DFT results

According to r2SCAN meta-GGA, Cu3Ba2O4F2 (I4/mmm) has a B/G ratio of 2.49, a longitudinal sound velocity vL of 4.27 km/s, a transverse acoustic velocity of 2.18 km/s, a Debye sound velocity vD of 2.45 km/s, a T_Debye of 298 K and a κph,min of 0.80 W/mK.

At the r2SCAN meta-GGA level, Al4Pd6Sr (P-6m2) (remark: metallic, and in good metals electrons carry most of the heat) shows a B/G ratio of 2.52, a longitudinal sound velocity vL of 5.07 km/s, a transverse acoustic velocity of 2.58 km/s, a Debye sound velocity vD of 2.89 km/s, a T_Debye of 337 K and a κph,min of 0.87 W/mK.

At the r2SCAN meta-GGA level, Sc6PS5 (C2/m) (remark: metallic, and in good metals electrons carry most of the heat) shows a B/G ratio of 1.64, a longitudinal sound velocity vL of 7.17 km/s, a transverse acoustic velocity of 4.16 km/s, a Debye sound velocity vD of 4.61 km/s, a T_Debye of 525 K and a κph,min of 1.3 W/mK.

According to r2SCAN meta-GGA, Ga3Ir4Sr2Ge (P-4m2) (remark: metallic, and in good metals electrons carry most of the heat) has a B/G ratio of 3.20, a longitudinal sound velocity vL of 4.05 km/s, a transverse acoustic velocity of 1.90 km/s, a Debye sound velocity vD of 2.14 km/s, a T_Debye of 239 K and a κph,min of 0.61 W/mK.

According to r²SCAN+U, SnNbMoO6 (P42nm) has a B/G ratio of 2.43, a longitudinal sound velocity vL of 7.34 km/s, a transverse acoustic velocity of 3.78 km/s, a Debye sound velocity vD of 4.24 km/s, a T_Debye of 550 K and a κph,min of 1.6 W/mK.

At the r2SCAN meta-GGA level, Fe2NbB4 (Immm) (remark: metallic, and in good metals electrons carry most of the heat) shows a B/G ratio of 1.24, a longitudinal sound velocity vL of 8.63 km/s, a transverse acoustic velocity of 5.38 km/s, a Debye sound velocity vD of 5.93 km/s, a T_Debye of 859 K and a κph,min of 2.6 W/mK.

At the r2SCAN meta-GGA level, Ga12PdLa4 (Im-3m) (remark: metallic, and in good metals electrons carry most of the heat) shows a B/G ratio of 1.46, a longitudinal sound velocity vL of 4.52 km/s, a transverse acoustic velocity of 2.71 km/s, a Debye sound velocity vD of 2.99 km/s, a T_Debye of 324 K and a κph,min of 0.73 W/mK.

According to r2SCAN meta-GGA, ZnRh9Mo2 (P4/mmm) (remark: metallic, and in good metals electrons carry most of the heat) has a B/G ratio of 1.90, a longitudinal sound velocity vL of 6.18 km/s, a transverse acoustic velocity of 3.44 km/s, a Debye sound velocity vD of 3.83 km/s, a T_Debye of 474 K and a κph,min of 1.3 W/mK.

According to r2SCAN meta-GGA, Cr4WTi (F-43m) (remark: metallic, and in good metals electrons carry most of the heat) has a B/G ratio of 3.11, a longitudinal sound velocity vL of 6.26 km/s, a transverse acoustic velocity of 2.97 km/s, a Debye sound velocity vD of 3.34 km/s, a T_Debye of 423 K and a κph,min of 1.2 W/mK.

At the r2SCAN meta-GGA level, CuBiLa2S5 (Pnma) shows a B/G ratio of 2.13, a longitudinal sound velocity vL of 4.59 km/s, a transverse acoustic velocity of 2.47 km/s, a Debye sound velocity vD of 2.75 km/s, a T_Debye of 289 K and a κph,min of 0.66 W/mK.

According to r2SCAN meta-GGA, AlGa2Hf2 (Fdd2) (remark: metallic, and in good metals electrons carry most of the heat) has a B/G ratio of 1.65, a longitudinal sound velocity vL of 4.86 km/s, a transverse acoustic velocity of 2.82 km/s, a Debye sound velocity vD of 3.13 km/s, a T_Debye of 359 K and a κph,min of 0.87 W/mK.

According to r²SCAN+rVV10, C11H10N2 (P-1) has a B/G ratio of 2.28, a longitudinal sound velocity vL of 3.75 km/s, a transverse acoustic velocity of 1.98 km/s, a Debye sound velocity vD of 2.21 km/s, a T_Debye of 313 K and a κph,min of 0.97 W/mK.

According to r2SCAN meta-GGA, magnesium phosphide (Mg3P2) (P-3m1) has a B/G ratio of 2.17, a longitudinal sound velocity vL of 6.79 km/s, a transverse acoustic velocity of 3.63 km/s, a Debye sound velocity vD of 4.05 km/s, a T_Debye of 449 K and a κph,min of 1.1 W/mK.

According to r²SCAN+rVV10, In2Sr3P4 (C2/c) has a B/G ratio of 1.76, a longitudinal sound velocity vL of 4.62 km/s, a transverse acoustic velocity of 2.63 km/s, a Debye sound velocity vD of 2.92 km/s, a T_Debye of 290 K and a κph,min of 0.61 W/mK.

At the r2SCAN meta-GGA level, Ga3Zn2Ba4 (C2/m) (remark: metallic, and in good metals electrons carry most of the heat) shows a B/G ratio of 1.71, a longitudinal sound velocity vL of 2.88 km/s, a transverse acoustic velocity of 1.65 km/s, a Debye sound velocity vD of 1.84 km/s, a T_Debye of 173 K and a κph,min of 0.35 W/mK.

According to r2SCAN meta-GGA, YCuSnS3 (Ama2) has a B/G ratio of 1.89, a longitudinal sound velocity vL of 4.01 km/s, a transverse acoustic velocity of 2.24 km/s, a Debye sound velocity vD of 2.49 km/s, a T_Debye of 264 K and a κph,min of 0.60 W/mK.

According to r²SCAN+rVV10, ordered Mg0.75Hg0.25Te (P-43m) has a B/G ratio of 3.04, a longitudinal sound velocity vL of 3.43 km/s, a transverse acoustic velocity of 1.64 km/s, a Debye sound velocity vD of 1.85 km/s, a T_Debye of 170 K and a κph,min of 0.36 W/mK.

At the r2SCAN meta-GGA level, GaIrNiMg (F-43m) (remark: metallic, and in good metals electrons carry most of the heat) shows a B/G ratio of 3.10, a longitudinal sound velocity vL of 4.75 km/s, a transverse acoustic velocity of 2.26 km/s, a Debye sound velocity vD of 2.54 km/s, a T_Debye of 318 K and a κph,min of 0.91 W/mK.

According to r²SCAN+rVV10, Rh2SbTe2 (P6_3/mmc) (remark: metallic, and in good metals electrons carry most of the heat) has a B/G ratio of 2.28, a longitudinal sound velocity vL of 3.65 km/s, a transverse acoustic velocity of 1.92 km/s, a Debye sound velocity vD of 2.14 km/s, a T_Debye of 228 K and a κph,min of 0.53 W/mK.

At the r2SCAN meta-GGA level, CrMo6Nb (Amm2) (remark: metallic, and in good metals electrons carry most of the heat) shows a B/G ratio of 2.13, a longitudinal sound velocity vL of 6.40 km/s, a transverse acoustic velocity of 3.44 km/s, a Debye sound velocity vD of 3.84 km/s, a T_Debye of 459 K and a κph,min of 1.2 W/mK.

At the r2SCAN meta-GGA level, Ni7MnAs2 (I4/mmm) (remark: metallic, and in good metals electrons carry most of the heat) shows a B/G ratio of 2.91, a longitudinal sound velocity vL of 5.48 km/s, a transverse acoustic velocity of 2.66 km/s, a Debye sound velocity vD of 2.99 km/s, a T_Debye of 384 K and a κph,min of 1.1 W/mK.

According to r2SCAN meta-GGA, yttrium(III) sulfide (Y2S3) (Pnma) has a B/G ratio of 1.87, a longitudinal sound velocity vL of 5.83 km/s, a transverse acoustic velocity of 3.26 km/s, a Debye sound velocity vD of 3.63 km/s, a T_Debye of 387 K and a κph,min of 0.88 W/mK.

According to r2SCAN meta-GGA, NbTaO5 (Pnma) has a B/G ratio of 2.68, a longitudinal sound velocity vL of 5.90 km/s, a transverse acoustic velocity of 2.95 km/s, a Debye sound velocity vD of 3.31 km/s, a T_Debye of 376 K and a κph,min of 0.96 W/mK.

According to r2SCAN meta-GGA, Ga4PdNi3Y2 (P-4m2) (remark: metallic, and in good metals electrons carry most of the heat) has a B/G ratio of 3.21, a longitudinal sound velocity vL of 4.81 km/s, a transverse acoustic velocity of 2.26 km/s, a Debye sound velocity vD of 2.54 km/s, a T_Debye of 297 K and a κph,min of 0.80 W/mK.

At the r2SCAN meta-GGA level, ScLaGe (P4/nmm) (remark: metallic, and in good metals electrons carry most of the heat) shows a B/G ratio of 1.66, a longitudinal sound velocity vL of 4.57 km/s, a transverse acoustic velocity of 2.64 km/s, a Debye sound velocity vD of 2.93 km/s, a T_Debye of 295 K and a κph,min of 0.63 W/mK.

At the r2SCAN meta-GGA level, Ca2Pd5In (I4/mmm) (remark: metallic, and in good metals electrons carry most of the heat) shows a B/G ratio of 2.31, a longitudinal sound velocity vL of 4.39 km/s, a transverse acoustic velocity of 2.30 km/s, a Debye sound velocity vD of 2.57 km/s, a T_Debye of 294 K and a κph,min of 0.73 W/mK.

According to r2SCAN meta-GGA, InAu4MgSc2 (R-3m) (remark: metallic, and in good metals electrons carry most of the heat) has a B/G ratio of 3.29, a longitudinal sound velocity vL of 3.70 km/s, a transverse acoustic velocity of 1.72 km/s, a Debye sound velocity vD of 1.94 km/s, a T_Debye of 217 K and a κph,min of 0.56 W/mK.

According to r²SCAN+U, Ir3CoBa2O12 (C2/m) (remark: metallic, and in good metals electrons carry most of the heat) has a B/G ratio of 1.75, a longitudinal sound velocity vL of 5.12 km/s, a transverse acoustic velocity of 2.92 km/s, a Debye sound velocity vD of 3.24 km/s, a T_Debye of 406 K and a κph,min of 1.1 W/mK.

According to r2SCAN meta-GGA, Sr2Ru2BP2 (C2/m) (remark: metallic, and in good metals electrons carry most of the heat) has a B/G ratio of 1.91, a longitudinal sound velocity vL of 5.16 km/s, a transverse acoustic velocity of 2.86 km/s, a Debye sound velocity vD of 3.19 km/s, a T_Debye of 353 K and a κph,min of 0.83 W/mK.

At the r²SCAN+rVV10 level, NbFr2OCl5 (I4mm) shows a B/G ratio of 2.04, a longitudinal sound velocity vL of 2.35 km/s, a transverse acoustic velocity of 1.28 km/s, a Debye sound velocity vD of 1.43 km/s, a T_Debye of 137 K and a κph,min of 0.28 W/mK.

At the r2SCAN meta-GGA level, CdBaOS (P6_3mc) shows a B/G ratio of 2.53, a longitudinal sound velocity vL of 4.06 km/s, a transverse acoustic velocity of 2.07 km/s, a Debye sound velocity vD of 2.32 km/s, a T_Debye of 239 K and a κph,min of 0.55 W/mK.

At the r²SCAN+rVV10 level, ordered Mg0.25Hg0.75S (P-43m) shows a B/G ratio of 4.28, a longitudinal sound velocity vL of 3.57 km/s, a transverse acoustic velocity of 1.51 km/s, a Debye sound velocity vD of 1.70 km/s, a T_Debye of 174 K and a κph,min of 0.43 W/mK.